Computed values

| Crystal | Symmetry | Functional | Result |
|---|---|---|---|
| Ca2CeO2F4 | P-3m1 | HSE | theoretical direct band gap 4.08 eV |
| K$_{2}$Ge$_{3}$O$_{7}$ | P4$_{2}$/mnm | HSE | theoretical direct band gap 4.49 eV |
| Rb$_{3}$(CO$_{3}$)F | R-3c | r²SCAN+rVV10 | bulk elastic modulus 33 GPa |
| LiBaSF | R-3m | HSE | theoretical direct band gap 4.74 eV; volumetric mass density 3.75 g/cm3; E$_{hull}$ (compound itself excluded from the hull) 88 meV/atom |